Q: What does r2SCAN meta-GGA give for BaMgPt2O6 in Pnma?
A: The volume of the unit cell is 1022 Å³ and the number of atoms in the cell is 80.

Q: What does DFT (PBE) give for CsAg in Pm-3m?
A: The conventional cell volume is 93.10 Å³ and the number of atoms in the cell is 2.

Task: estimate the r2SCAN+rVV10 result for NbSSe in R3m.
Answer: cell volume V (hexagonal axes, 9 atoms) 189.1 Å³

Task: estimate the DFT (PBEsol) result for Al2B2PAs3 in P1 (remark: doubtful: it relaxed to a cell whose proportions differ from the given one's by over 8%).
Answer: unit-cell volume 138.9 Å³ and number of formula units Z 1

Task: estimate the r2SCAN meta-GGA result for NbTiInN4 in Ima2, no. 46.
Answer: unit cell volume 346.4 Å³ and number of atoms in the cell 28

Q: What does r2SCAN meta-GGA give for SnSiO4 in C2221, no. 20?
A: The unit-cell volume is 386.4 Å³, the number of formula units Z is 4 and the volume per atom is 16.10 Å³.

Q: What does DFT-LDA give for InLiS2 in P3m1, no. 156?
A: The conventional cell volume is 86.25 Å³, the number of atoms in the cell is 4 and the volume per atom is 21.56 Å³.

Task: estimate the MACE-MPA-0 (machine-learned potential) result for NiPd6Co2 in Fmmm, no. 69.
Answer: volume of the unit cell 506.6 Å³ and number of atoms in the cell 36

Task: estimate the Stillinger-Weber (force field) result for wurtzite CdSe in P63mc, no. 186.
Answer: volume of the conventional unit cell 110.7 Å³ and number of atoms in the cell 4

Task: estimate the r2SCAN meta-GGA result for ZnCd3S4 in P1.
Answer: unit cell volume 191.1 Å³ and number of formula units Z 1

Q: What does DFT (PBEsol) give for Ti3Sn in Cmcm?
A: The cell volume V (16 atoms) is 277.7 Å³.

Q: What does EAM (force field) give for W3Ta in Cmmm, no. 65?
A: The unit-cell volume (Z = 2) is 130.3 Å³.

Task: estimate the r2SCAN meta-GGA result for ZrHfSe4 in P21/m, no. 11.
Answer: unit cell volume 280.2 Å³ and number of formula units Z 2

Task: estimate the r2SCAN+rVV10 result for BiAg3Te4 in C2/m, no. 12.
Answer: unit cell volume 434.9 Å³ and number of atoms in the cell 16

Task: estimate the r2SCAN+rVV10 result for FeCl2 in P63/mmc, no. 194.
Answer: conventional cell volume (6 atoms) 118.8 Å³

Task: estimate the HSE06 hybrid DFT result for Nb2CN in Amm2, no. 38.
Answer: unit cell volume (24 atoms) 279.5 Å³

Q: What does HSE06 hybrid DFT give for V3O7F in Pmmn, no. 59?
A: The unit cell volume (Z = 2) is 280.5 Å³.

Task: estimate the r2SCANh result for ReNb7Ta7IrO40 in Cm, no. 8.
Answer: cell volume 1985 Å³ and number of formula units Z 2

Q: What does HSE06 hybrid DFT give for AgCs2Sb in Cmcm, no. 63?
A: The volume of the conventional unit cell (16 atoms) is 691.5 Å³ and the volume per atom is 43.22 Å³.

Task: estimate the r2SCAN meta-GGA result for Y4GaTe3 in P63/mmc.
Answer: unit cell volume (16 atoms) 461.8 Å³

Q: What does HSE06 hybrid DFT give for Ru2Ni2Ti2ZrHf in P-4m2, no. 115?
A: The volume of the conventional unit cell is 122.3 Å³ and the number of atoms in the cell is 8.

Q: What does r2SCAN meta-GGA give for RuMgP in Pnma, no. 62?
A: The cell volume V (12 atoms) is 174.8 Å³.

Task: estimate the DFT (PBEsol) result for hexagonal WN in P-6m2, no. 187.
Answer: unit cell volume 20.20 Å³ and number of formula units Z 1

Task: estimate the r2SCAN meta-GGA result for Mo2ZnO7 in P21, no. 4.
Answer: unit-cell volume 362.2 Å³, number of formula units Z 2 and volume per atom 18.11 Å³

Task: estimate the HSE06 hybrid DFT result for Hg4SeSPo2 in I-4, no. 82.
Answer: unit cell volume 524.3 Å³ and number of atoms in the cell 16

Task: estimate the DFT (PBE) result for HfZrTa4Si2 in I-4m2.
Answer: cell volume V 585.6 Å³ and number of atoms in the cell 32

Task: estimate the r2SCAN meta-GGA result for AlNiCo2Nb2 in P2/m, no. 10.
Answer: volume of the conventional unit cell (6 atoms) 79.38 Å³ and volume per atom 13.23 Å³

Task: estimate the r2SCAN meta-GGA result for LiNbS3 in R3c.
Answer: unit cell volume (hexagonal axes) 585.7 Å³ and number of atoms in the cell 30

Q: What does HSE06 hybrid DFT give for BeRh2O4 in Pnma?
A: The unit cell volume (Z = 4) is 266.8 Å³ and the volume per atom is 9.530 Å³.

Task: estimate the r2SCAN meta-GGA result for delta3-MoN.
Answer: volume of the conventional unit cell (16 atoms) 160.6 Å³

Q: What does DFT (PBEsol) give for BiPtSb in P213, no. 198?
A: The unit cell volume (12 atoms) is 286.6 Å³.

Q: What does PET-OMat-S (machine-learned potential) give for La2PN in P4/mmm, no. 123?
A: The cell volume V is 94.22 Å³ and the number of atoms in the cell is 4.